r²SCAN+rVV10 gives Ba10Bi3Sb3 (space group P-62m) an electrons per atom (filled shells, Ba 5p) of 6.0, a band centre from the valence band top (filled shells, Ba 5p) of -14.23 eV, an electrons per atom (filled shells, Bi 6s) of 1.8, a band centre from the valence band top (filled shells, Bi 6s) of -10.11 eV, an electrons per atom (filled shells, Bi 6p) of 4.9 and a band centre from the valence band top (filled shells, Bi 6p) of -1.63 eV.
r²SCAN+rVV10 predicts that Y2AgAuS4 (space group P-6m2) has an energy above hull of 85 meV/atom, a cohesive energy of 4.97 eV/atom, a density of 4.81 g/cm³ and a formation energy with spin-orbit coupling of -1.468 eV/atom.